Simulation summary

r²SCAN + SOC gives electrons in Sb3AsTe6 in P21/m (remark: The undoped crystal's own electrons and holes change the coefficient by 10 μV/K or more up to 10¹⁸ per cm³ at 300 K, up to 10¹⁹ at 600 K and up to 10²⁰ at 900 K, and the second set's often at heavier doping and lower temperature too. Those values hang on the gap, and on giving electrons and holes the same relaxation time. r2SCAN usually makes a gap too narrow. HSE06 gives these bands a gap of 0.28 eV) a maximum PF/τ at room temperature of 3.7 ×10¹⁰ W/(m K² s), a maximum PF/τ at 600 K of 9.5 ×10¹⁰ W/(m K² s) and a maximum PF/τ at 900 K of 15 ×10¹⁰ W/(m K² s).